| Formula | Symmetry | System | Method | Remark | Result |
|---|---|---|---|---|---|
| sinoite (disilicon dinitride oxide) | - | P replacing Si complexed with B replacing Si | hybrid DFT (HSE06) | - | binding energy Eb (energy cost of separating the pair) for (B(Si)-P(Si))• from B(Si)× + P(Si)• 0.24 eV; binding energy Eb (energy cost of separating the pair) for (B(Si)-P(Si))× from B(Si)′ + P(Si)• 1.07 eV; binding energy Eb (energy cost of separating the pair) for (B(Si)-P(Si))′′ from B(Si)′ + P(Si)′ -0.13 eV |
| hexagonal gallium mononitride | - | Mn replacing Ga complexed with Li replacing Ga | hybrid DFT (HSE06) | - | binding energy Eb (energy cost of separating the pair) for (Li(Ga)-Mn(Ga))• from Li(Ga)× + Mn(Ga)• 1.25 eV; binding energy Eb (energy cost of separating the pair) for (Li(Ga)-Mn(Ga))× from Li(Ga)′ + Mn(Ga)• 1.42 eV; binding energy Eb (energy cost of separating the pair) for (Li(Ga)-Mn(Ga))′ from Li(Ga)′ + Mn(Ga)× 1.03 eV; binding energy Eb (energy cost of separating the pair) for (Li(Ga)-Mn(Ga))′′ from Li(Ga)′′ + Mn(Ga)× 0.37 eV; binding energy Eb (energy cost of separating the pair) for (Li(Ga)-Mn(Ga))′′′ from Li(Ga)′′ + Mn(Ga)′ -0.95 eV |
| monoclinic zirconium oxide | P2₁/c, No. 14 | F in an interstitial position complexed with Mg replacing Zr | PBE0 | Mg_Zr–F_i(-1) can rearrange into a lower defect; Mg_Zr–F_i can rearrange into a lower defect; F_i can rearrange into a lower defect | binding energy Eb (energy cost of separating the pair) for (Mg(Zr)-Fᵢ)′ from Mg(Zr)× + Fᵢ′ 1.51 eV |
| ferroelectric orthorhombic hafnium dioxide | - | Ta replacing Hf complexed with Sc replacing Hf | DFT (r2SCAN) | some electrons of Sc_Hf–Ta_Hf(-5) may be the host's own; Sc_Hf–Ta_Hf(-5) may not be converged; some electrons of Ta_Hf(-4) may be the host's own | binding energy Eb (energy cost of separating the pair) for (Sc(Hf)-Ta(Hf))′′′′′ from Sc(Hf)′ + Ta(Hf)′′′′ -0.48 eV |
| 3C-carborundum | - | silicon–carbon divacancy | hybrid DFT (HSE06) | v_Si can rearrange into a lower defect | binding energy Eb (energy cost of separating the pair) for EF at midgap 2.96 eV; binding energy Eb (energy cost of separating the pair) for EF at the CBM 3.57 eV; binding energy Eb (energy cost of separating the pair) for neutral defects 4.29 eV |
| cubic indium monophosphide | F4̄3m, No. 216 | Cd replacing In complexed with Be replacing In | hybrid DFT (HSE06) | the host may rearrange around Be_In–Cd_In(0) | binding energy Eb (energy cost of separating the pair) for EF at the VBM 0.49 eV; binding energy Eb (energy cost of separating the pair) for neutral defects 0.49 eV |
| rutile GeO2 | P42/mnm | As on Ge's site next to N on O's site | DFT (r2SCAN) | As_Ge–N_O(+6) may not be converged; the host may rearrange around As_Ge–N_O(+6); N_O(+5) can rearrange into a lower defect; N_O(+5) may not be converged; the host may rearrange around N_O(+5) | binding energy Eb (energy cost of separating the pair) for (As(Ge)-N(O))•••••• from As(Ge)• + N(O)••••• -0.64 eV |
| indium gallium zinc oxide | P2/m, No. 10 | Li replacing Zn complexed with Li replacing Zn, an ordered alloy | hybrid DFT (HSE06) | - | binding energy Eb (energy cost of separating the pair) for EF at midgap -0.40 eV; binding energy Eb (energy cost of separating the pair) for EF at the CBM -0.40 eV |
| hafnium zirconate | Pc, No. 7 | Y replacing Hf complexed with Sc replacing Hf, an ordered alloy | DFT (r2SCAN) | the host may rearrange around Sc_Hf–Y_Hf(+2); the host may rearrange around Sc_Hf(+1); the host may rearrange around Y_Hf(+1) | binding energy Eb (energy cost of separating the pair) for (Sc(Hf)-Y(Hf))•• from Sc(Hf)• + Y(Hf)• 0.11 eV |
| wurtzite ZnO | P63mc | Ga on Zn's site next to N on O's site | hybrid DFT (HSE06) | the host may rearrange around N_O(+3) | binding energy Eb (energy cost of separating the pair) for EF at the VBM -1.32 eV |
| beta-trisilicon tetranitride | - | antisite Si on the N sublattice complexed with C replacing N | DFT (r2SCAN) | - | binding energy Eb (energy cost of separating the pair) for (C(N)-Si(N))× from C(N)′ + Si(N)• 2.39 eV; binding energy Eb (energy cost of separating the pair) for (C(N)-Si(N))′′ from C(N)′ + Si(N)′ -0.24 eV |
| rutile SnO2 | P42/mnm | F on O's site next to In on Sn's site | DFT (r2SCAN) | - | binding energy Eb (energy cost of separating the pair) for (F(O)-In(Sn))× from F(O)• + In(Sn)′ 0.73 eV |
| alpha-quartz silicon(IV) oxide | P3₂21, No. 154 | Hf replacing Si complexed with Al replacing Si | DFT (r2SCAN) | - | binding energy Eb (energy cost of separating the pair) for (Al(Si)-Hf(Si))× from Al(Si)× + Hf(Si)× -0.06 eV; binding energy Eb (energy cost of separating the pair) for (Al(Si)-Hf(Si))′ from Al(Si)′ + Hf(Si)× -0.16 eV |
| 2H-MoS2 | P63/mmc | interstitial H next to interstitial H | hybrid DFT (HSE06) | - | binding energy Eb (energy cost of separating the pair) for EF at midgap 1.73 eV; binding energy Eb (energy cost of separating the pair) for EF at the CBM 1.69 eV; binding energy Eb (energy cost of separating the pair) for neutral defects 2.18 eV |
| hexagonal La2O3 | P-3m1 | vacancy of La next to a vacancy of O | hybrid DFT (HSE06) | the host may rearrange around v_La–v_O(0); the host may rearrange around v_La(0) | binding energy Eb (energy cost of separating the pair) for neutral defects 5.83 eV |
| sapphire (aluminium oxide) | - | Zr replacing Al complexed with Hf replacing Al | PBE0 | some electrons of Hf_Al–Zr_Al(-3) may be the host's own; some electrons of Hf_Al(-2) may be the host's own | binding energy Eb (energy cost of separating the pair) for (Hf(Al)-Zr(Al))′′′ from Hf(Al)′′ + Zr(Al)′ 1.82 eV |
| bixbyite indium sesquioxide | - | Mg replacing In complexed with Al replacing In | PBE0 | the host may rearrange around Al_In–Mg_In(+2); the host may rearrange around Mg_In(+1) | binding energy Eb (energy cost of separating the pair) for (Al(In)-Mg(In))•• from Al(In)• + Mg(In)• 0.08 eV |
| rhombohedral lanthanum aluminum oxide | - | O monovacancy complexed with Hf replacing Al | hybrid DFT (HSE06) | - | binding energy Eb (energy cost of separating the pair) for (Hf(Al)-V(O))••• from Hf(Al)• + V(O)•• -1.04 eV; binding energy Eb (energy cost of separating the pair) for (Hf(Al)-V(O))•• from Hf(Al)• + V(O)• -0.36 eV; binding energy Eb (energy cost of separating the pair) for (Hf(Al)-V(O))• from Hf(Al)• + V(O)× 0.08 eV |
| cubic yttrium(III) oxide | - | Y monovacancy complexed with F replacing O | PBE0 | the host may rearrange around F_O–v_Y(+2); the host may rearrange around v_Y(+1) | binding energy Eb (energy cost of separating the pair) for (F(O)-V(Y))•• from F(O)• + V(Y)• 0.71 eV |
| carbon | Fd3̄m, No. 227 | substitutional O complexed with substitutional B | DFT (r2SCAN) | - | binding energy Eb (energy cost of separating the pair) for (B(C)-O(C))• from B(C)′ + O(C)•• 3.65 eV; binding energy Eb (energy cost of separating the pair) for (B(C)-O(C))× from B(C)′ + O(C)• 2.77 eV; binding energy Eb (energy cost of separating the pair) for (B(C)-O(C))′ from B(C)′ + O(C)× 1.44 eV; binding energy Eb (energy cost of separating the pair) for (B(C)-O(C))′′ from B(C)′ + O(C)′ 0.59 eV |
| alpha-calcium difluoride | - | F self-interstitial complexed with Y replacing Ca | hybrid DFT (HSE06) | the host may rearrange around F_i(+1) | binding energy Eb (energy cost of separating the pair) for Fermi level at the host's own trapped hole's level -0.35 eV |
| β-Ga2O3 | C2/m | In on Ga's site next to a vacancy of O | PBE0 | - | binding energy Eb (energy cost of separating the pair) for (In(Ga)-V(O))•• from In(Ga)× + V(O)•• -0.04 eV; binding energy Eb (energy cost of separating the pair) for (In(Ga)-V(O))× from In(Ga)× + V(O)× 0.28 eV |
| B3 aluminium arsenide | - | Al monovacancy complexed with O replacing As | hybrid DFT (HSE06) | v_Al can rearrange into a lower defect | binding energy Eb (energy cost of separating the pair) for (O(As)-V(Al))• from O(As)• + V(Al)× 1.42 eV; binding energy Eb (energy cost of separating the pair) for (O(As)-V(Al))× from O(As)• + V(Al)′ 2.01 eV; binding energy Eb (energy cost of separating the pair) for (O(As)-V(Al))′ from O(As)• + V(Al)′′ 2.33 eV; binding energy Eb (energy cost of separating the pair) for (O(As)-V(Al))′′ from O(As)• + V(Al)′′′ 2.64 eV |
| diamond-cubic germanium | - | substitutional Si complexed with substitutional N | DFT (r2SCAN) | - | binding energy Eb (energy cost of separating the pair) for (N(Ge)-Si(Ge))• from N(Ge)• + Si(Ge)× 0.13 eV; binding energy Eb (energy cost of separating the pair) for (N(Ge)-Si(Ge))× from N(Ge)× + Si(Ge)× 0.31 eV; binding energy Eb (energy cost of separating the pair) for (N(Ge)-Si(Ge))′ from N(Ge)′ + Si(Ge)× 0.42 eV |
| dicopper oxide | Pn3̄m, No. 224 | Zn replacing Cu complexed with Cl replacing O | hybrid DFT (HSE06) | the host may rearrange around Cl_O(-1) | binding energy Eb (energy cost of separating the pair) for (Cl(O)-Zn(Cu))× from Cl(O)′ + Zn(Cu)• 1.01 eV |
| 2H-aluminium nitride | - | N monovacancy complexed with Si replacing Al | hybrid DFT (HSE06) | Si_Al–v_N(+4) may not be converged | binding energy Eb (energy cost of separating the pair) for EF at the VBM -1.61 eV |
| diamond cubic elemental silicon | Fd3̄m, No. 227 | Co in an interstitial position complexed with substitutional B | DFT (r2SCAN) | - | binding energy Eb (energy cost of separating the pair) for (B(Si)-Coᵢ)× from B(Si)′ + Coᵢ• 0.48 eV |
| 2H-tungsten(IV) selenide | - | Re replacing W complexed with P replacing Se | hybrid DFT (HSE06) | the donor level of Re_W is probably too deep | binding energy Eb (energy cost of separating the pair) for EF at the VBM 0.48 eV; binding energy Eb (energy cost of separating the pair) for EF at midgap 0.63 eV; binding energy Eb (energy cost of separating the pair) for neutral defects 1.57 eV |
| zinc-blende GeSi | - | F in an interstitial position complexed with C replacing Si, an ordered alloy | DFT (r2SCAN) | C_Si–F_i(-1) can rearrange into a lower defect; C_Si(0) can rearrange into a lower defect; F_i can rearrange into a lower defect | binding energy Eb (energy cost of separating the pair) for (C(Si)-Fᵢ)′ from C(Si)× + Fᵢ′ -0.16 eV |
| alpha-tin(II) oxide | P4/nmm, No. 129 | N replacing O complexed with K replacing Sn | hybrid DFT (HSE06) | - | binding energy Eb (energy cost of separating the pair) for (K(Sn)-N(O))′′ from K(Sn)′ + N(O)′ -0.84 eV |
| hafnium(IV) silicate | I4₁/amd, No. 141 | silicon–oxygen divacancy | hybrid DFT (HSE06) | the host may rearrange around v_O–v_Si(-4); v_O–v_Si(-4) may not be converged; v_O–v_Si can rearrange into a lower defect; some electrons of v_O(-3) may be the host's own; v_Si(-4) may not be converged; v_Si can rearrange into a lower defect | binding energy Eb (energy cost of separating the pair) for EF at the CBM -2.77 eV |